Calculated properties

(100)-oriented CaNi3Sb2 surface (C2/m) by learned potential, on a structure that it relaxed and DFT didn't => E_ads(H) from an ML potential on its own relaxed geometry without DFT relaxation -0.47 eV, ML-potential ΔE_ads(CH3) on the ML-relaxed, not DFT-relaxed, structure 0.46 eV, MLIP adsorption energy of H relative to that of CH3 (MLIP-relaxed structure, no DFT relaxation) -0.94 eV